| Crystal | Space group | Method | Remark | Result |
|---|---|---|---|---|
| ZnBa$_{2}$Cl$_{6}$ | P$\bar{6}$2m, No. 189 | r2SCAN+rVV10 | - | volume of the conventional unit cell (Z = 1) 254.7 Å³ |
| Ta4Zr | I4/m | PET-OMat-S (machine-learned potential) | - | volume of the conventional unit cell (Z = 2) 191.6 Å³ |
| GaAlP2 | Pmc21 | GFN1-xTB (tight binding) | - | volume of the conventional unit cell 175.4 Å³; number of formula units Z 2; volume per atom 21.92 Å³ |
| SnHfS$_{2}$Se$_{2}$ | P2/m, No. 10 | rev-vdW-DF2 | - | volume of the conventional unit cell 146.1 Å³; number of formula units Z 1 |
| LuZrCu2Ga2 | P-6m2 | DFT (PBEsol) | - | volume of the conventional unit cell 101.0 Å³; number of formula units Z 1 |
| Ag$_{6}$Pd$_{3}$Mn$_{2}$ | C2/m, No. 12 | DFT (PBEsol) | - | volume of the conventional unit cell (Z = 2) 342.6 Å³; volume per atom 15.57 Å³ |
| Zn$_{3}$AgLa$_{2}$ | P$\bar{6}$m2, No. 187 | r2SCAN meta-GGA | - | volume of the conventional unit cell 139.6 Å³; number of atoms in the cell 6; volume per atom 23.26 Å³ |
| RuMoWTa | F$\bar{4}$3m, No. 216 | r2SCAN meta-GGA | - | volume of the conventional unit cell (16 atoms) 250.6 Å³; volume per atom 15.66 Å³ |
| TlLuSSe | R3m, No. 160 | DFT (PBE) | doubtful | volume of the conventional unit cell (hexagonal axes) 323.3 Å³; number of formula units Z 3 |
| Ge$_{4}$Si$_{5}$C$_{3}$ | P3m1, No. 156 | r2SCAN meta-GGA | - | volume of the conventional unit cell 190.7 Å³; number of atoms in the cell 12; volume per atom 15.89 Å³ |
| Ti$_{2}$WZrC$_{4}$ | R$\bar{3}$m, No. 166 | DFT (PBEsol) | - | volume of the conventional unit cell (hexagonal axes) 255.8 Å³; number of atoms in the cell 24 |
| CaCu2AsSb | P3m1 | DFT (PBEsol) | - | volume of the conventional unit cell (Z = 1) 102.5 Å³ |
| Co$_{2}$WHf$_{3}$Ge$_{3}$ | Amm2, No. 38 | SevenNet-l3i5 (machine-learned potential) | - | volume of the conventional unit cell (18 atoms) 287.0 Å³ |
| MgBa$_{2}$H$_{6}$ | P$\bar{3}$m1, No. 164 | DFT (PBEsol) | - | volume of the conventional unit cell (9 atoms) 121.4 Å³ |
| delafossite CuScO2 | R-3m | DFT (PBE) | - | volume of the conventional unit cell (hexagonal axes) 157.2 Å³; number of atoms in the cell 12 |
| Y$_{5}$Ge$_{3}$O | P6$_{3}$/mcm, No. 193 | r2SCAN meta-GGA | - | volume of the conventional unit cell (Z = 2) 387.2 Å³ |
| Pt2B | P63/mmc | SCAN | - | volume of the conventional unit cell (Z = 2) 75.30 Å³ |
| CdAg$_{2}$GeS$_{2}$Se$_{2}$ | C2, No. 5 | PET-MAD-S 1.6 (machine-learned potential) | - | volume of the conventional unit cell 392.9 Å³; number of formula units Z 2 |
| SnGe | P3m1, No. 156 | WC | - | volume of the conventional unit cell 234.8 Å³; number of atoms in the cell 8 |
| SnGa$_{8}$Mg$_{7}$Se$_{12}$S$_{8}$ | P$\bar{1}$, No. 2 | HSE06+D3 | - | volume of the conventional unit cell 1554 Å³; number of formula units Z 2 |
| MgCl$_{2}$ | P4$_{2}$/mnm, No. 136 | MACE-MPA-0 (machine-learned potential) | - | volume of the conventional unit cell (Z = 2) 135.0 Å³ |
| SrLaLiSSe2 | Cmcm | HSE06 hybrid DFT | - | volume of the conventional unit cell 623.4 Å³; number of formula units Z 4 |
| FrIrF6 | R-3 | DFT (PBEsol) | doubtful: two programs disagree under PBEsol | volume of the conventional unit cell (hexagonal axes) 454.4 Å³; number of formula units Z 3; volume per atom 18.93 Å³ |
| HgN$_{2}$ | C2/m, No. 12 | r2SCAN meta-GGA | - | volume of the conventional unit cell (Z = 2) 149.6 Å³ |
| ReTa$_{3}$S$_{8}$ | P$\bar{6}$m2, No. 187 | r2SCAN+D3(BJ) | - | volume of the conventional unit cell 229.1 Å³; number of atoms in the cell 12 |
| Pb$_{4}$GeSTe$_{4}$ | I4mm, No. 107 | DFT (PBEsol) | - | volume of the conventional unit cell 617.5 Å³; number of atoms in the cell 20 |
| Mn5FeSn2 | Amm2 | SevenNet-0 (machine-learned potential) | - | volume of the conventional unit cell 224.5 Å³; number of formula units Z 2 |
| Ag$_{2}$Y | I4/mmm, No. 139 | revPBE | - | volume of the conventional unit cell 133.9 Å³; number of atoms in the cell 6 |
| Ba2MgO2Cl2 | C2/m | DFT (PBEsol) | - | volume of the conventional unit cell (14 atoms) 308.1 Å³; volume per atom 22.01 Å³ |
| Ga3As2Sb | P3m1 | DFT (PBEsol) | - | volume of the conventional unit cell (6 atoms) 147.8 Å³; volume per atom 24.64 Å³ |
| AgAuBr$_{6}$ | P312, No. 149 | DFT-LDA | - | volume of the conventional unit cell 202.3 Å³; number of formula units Z 1 |
| NbScO$_{4}$ | C2/c, No. 15 | SevenNet-0 (machine-learned potential) | - | volume of the conventional unit cell 274.8 Å³; number of formula units Z 4 |